Q: What does HSE give for the (001) surface of NaFeF3 (space group Cmcm) (ending in NaF over F, from the bulk band edges)?
A: The conduction band minimum below the vacuum level is 1.10 eV.

Q: What does r²SCAN give for Sr2AgIrO6(1 0 0) (space group No. 2) (top layer O, then O and O, from the bulk band edges)?
A: The conduction band minimum below the vacuum level is 5.05 eV.

Task: estimate the HSE result for K3Ta2S11(0 0 1) (space group No. 15) (top layer KS (out of KS2), then S (out of KS2), K, 2 S, KS, Ta2S2, 2 S, 4 S, 2 S, Ta2S2, KS, 2 S, K, KS2, KS2 and K, from the bulk band edges).
Answer: conduction band minimum below the vacuum level 2.74 eV

Task: estimate the HSE result for the (100) surface of rock-salt MgSe (space group Fm-3m) (ending in MgSe over MgSe, from the bulk band edges).
Answer: conduction band minimum below the vacuum level 3.03 eV

Task: estimate the r²SCAN result for the (001) surface of Ag4P2S7 (space group C2/c) (ending in Ag over S, from the bulk band edges).
Answer: conduction band minimum below the vacuum level 3.77 eV

Q: What does HSE give for Zr2Pt2GaBi(0 0 1) (space group No. 122) (top layer 2 Pt, then Zr2GaBi, from the bulk band edges)?
A: The conduction band minimum below the vacuum level is 3.69 eV.

Q: What does optB88-vdW give for antimony selenide(0 1 0) (space group No. 11) (4.0 Å film)?
A: The conduction band minimum below the vacuum level is 3.79 eV.
As measured, Sb2Se3 (Pnma) has a surface electron affinity of 4.15 eV.

Q: What does HSE give for Ca2P2S6(0 1 0) (space group No. 14) (top layer half a plane of S, then half a plane of S and CaP, from the bulk band edges)?
A: The conduction band minimum below the vacuum level is 2.80 eV.

Task: estimate the r²SCAN result for Ti(Sc) in a sheet of scandium oxybromide (1 in 8).
Answer: conduction band minimum below the vacuum level 4.47 eV

Q: What does HISS+SOC give for the (100) surface of LiCdPSe4 (space group I-4) (6.2 Å film)?
A: The conduction band minimum below the vacuum level is 3.45 eV.

Q: What does HSE give for Zn3SSe2(1 0 0) (space group No. 119) (3.9 Å film)?
A: The conduction band minimum below the vacuum level is 2.95 eV.

Q: What does TPSS give for the (010) surface of Ge3Si (space group Pmc21) (20.6 Å film, hydrogen-capped)?
A: The conduction band minimum below the vacuum level is 3.72 eV.